Calculated properties

| Formula | Space group | Method | Result |
|---|---|---|---|
| C14H11N3O4 | No. 4 | r²SCAN+rVV10 | effective electron mass in the a direction 3.2 mₑ; electron effective mass along [010] 4.8 mₑ |
| H5K3Ni | No. 127 | DFT-r2SCAN | in-plane electron effective mass m*_ab 1.5 mₑ; electron effective mass along c 1.2 mₑ |
| C15H19ClN2OS | P-1 | r²SCAN+rVV10 | effective electron mass in the a direction 2.1 mₑ; conduction-band effective mass at 10° to the b direction 7.7 mₑ; effective mass of electrons at an angle of 5° to the normal of the ab plane 35 mₑ |
| CeCl2O2Sm | No. 99 | r²SCAN+U | in-plane electron effective mass m*_ab 1.5 mₑ; electron effective mass along c 5.6 mₑ |